DFT results

crystal  space group  case  method  result
monoclinic Rb3As2  C2/c, #15  -  r2SCAN+rVV10  As magnetic moment 0.16 μ_B
hexagonal Cr2CSn  P63/mmc, #194  -  SevenNet-0 (machine-learned potential)  lowest Γ-point phonon frequency excluding acoustic modes (imaginary reported as negative) 59.29 cm⁻¹
orthorhombic CaCuF4  Pnc2, #30  -  HSE  theoretical electronic band gap 4.0 eV
cubic Ra2Pa2O7  Fd-3m, #227  face: (1 1 1)  r²SCAN  γ_(111) for the most stable termination 0.58 J m-2; (111) work function for the energetically most favorable termination 4.96 eV
monoclinic Zn3TeS2  Cc, #9  -  HSE  theoretical min. direct gap 2.50 eV; density ρ 4.74 g cm⁻³; energy relative to the most stable decomposition products 41 meV atom⁻¹
K2AgAuCl6  C2/m  -  r2SCAN+SOC  r2SCAN-calculated gap including spin-orbit effects 0.44 eV
rhombohedral caesium hexafluoroarsenate  R-3, #148  -  r²SCAN  band gap pressure coefficient 63.4 meV/GPa; theoretical dE_g/d ln V -0.95 eV; theoretical volume deformation potential of the minimum direct band gap -1.80 eV; bulk modulus 15.0 GPa
orthorhombic Ti3Zn5  Cmmm, #65  -  r²SCAN  shear modulus 50.4 GPa; E 131 GPa; ν 0.30; density ρ 6.47 g cm⁻³; bulk modulus 109 GPa; universal elastic anisotropy index 2.1